Calculated properties

We ran r2SCAN meta-GGA on CaF2-type NiSi2 and found that its unit cell volume is 157.3 Å³ and its number of formula units Z is 4.
We ran PET-MAD-S 1.6 (machine-learned potential) on La2Cu2O5 (Pbam) and found that its unit cell volume is 219.5 Å³ and its number of formula units Z is 2.
We ran HSEsol on vacancy-ordered double perovskite Cs2SnCl6 (Fm-3m) and found that its unit cell volume is 1124 Å³ and its number of atoms in the cell is 36.
We ran r2SCAN meta-GGA on Y4Mg5Sn6 (Cmc2_1) and found that its unit cell volume (Z = 4) is 1578 Å³.
When CoPdNiSi6 (Imm2) is calculated with DFT (PBEsol), the unit cell volume (Z = 2) is 245.4 Å³ and the volume per atom is 13.63 Å³.
We ran PBE+D3(BJ) on MgSn5O6 (P4mm) and found that its unit cell volume (12 atoms) is 208.2 Å³.
When HfSeTe (P63mc) is calculated with HSE06+D3(BJ), the unit cell volume is 159.4 Å³, the number of formula units Z is 2 and the volume per atom is 26.56 Å³.
When TiSi3O8 (P3) is calculated with r2SCAN meta-GGA, the unit cell volume (Z = 1) is 208.7 Å³ and the volume per atom is 17.40 Å³.
We ran vdW-DF3-opt1 on TaRu3 (P6_3/mmc) and found that its unit cell volume is 115.6 Å³ and its number of atoms in the cell is 8.
When BaGa2 (Fd-3m) is calculated with PBEsol+D3(BJ), the unit cell volume (24 atoms) is 541.2 Å³.
When FePSe4 (C2/m) is calculated with r2SCAN+rVV10, the unit cell volume is 244.8 Å³, the number of formula units Z is 2 and the volume per atom is 20.40 Å³.
We ran r2SCAN meta-GGA on CuZnGa (Pnma) and found that its unit cell volume (Z = 4) is 179.4 Å³ and its volume per atom is 14.95 Å³.
We ran r2SCAN+rVV10 on HCoO2 (Cmc2_1) and found that its unit cell volume (Z = 4) is 124.9 Å³.
We ran HSE06 hybrid DFT on TlLaO3 (P6_3/mmc) and found that its unit cell volume is 163.7 Å³ and its number of formula units Z is 2.
We ran r2SCAN meta-GGA on ordered Sr0.5Ca2.5IrO6 (P1) and found that its unit cell volume (20 atoms) is 286.0 Å³.
When VRh (Cmmm) is calculated with DFT (PBEsol), the unit cell volume (Z = 4) is 105.2 Å³.